{"compound": "Sc2MgAg", "space_group": "No. 123", "method": "r²SCAN", "interband ε2 (0.5 eV)": 48, "interband ε2 (0.75 eV)": 27, "interband ε2 (1 eV)": 24, "interband ε2 (1.25 eV)": 17, "interband ε2 (1.5 eV)": 17, "interband ε2 (2 eV)": 13}
{"compound": "gamma-ZrNiH3", "method": "r²SCAN", "interband ε2 (0.5 eV)": 23, "interband ε2 (0.75 eV)": 19, "interband ε2 (1 eV)": 13, "interband ε2 (1.25 eV)": 16, "interband ε2 (1.5 eV)": 14, "interband ε2 (2 eV)": 13}
{"compound": "AcIrSbO", "space_group": "No. 129", "method": "r²SCAN", "interband ε2 (3 eV)": 5.6, "interband ε2 (5 eV)": 6.9}
{"compound": "ThAu2Al2", "space_group": "No. 129", "method": "r²SCAN", "interband ε2 (0.5 eV)": 39, "interband ε2 (0.75 eV)": 29, "interband ε2 (1 eV)": 28, "interband ε2 (1.25 eV)": 22, "interband ε2 (1.5 eV)": 19, "interband ε2 (2 eV)": 21}